Fe2RhO6 in P4_2/mnm | r2SCAN+U | calculated full band gap of the gapped spin channel 1.18 eV
SrCe3V4O16 in P-4m2 | r2SCAN+U | calculated full band gap of the gapped spin channel 3.24 eV
MnGaRhO6 in P4_2nm | r2SCAN+U | calculated full band gap of the gapped spin channel 1.67 eV
SrNp4O12 in C2/m | r²SCAN | calculated full band gap of the gapped spin channel 1.89 eV
Co2IrBr8 in P-1 | r2SCAN+U+rVV10 | calculated full band gap of the gapped spin channel 2.21 eV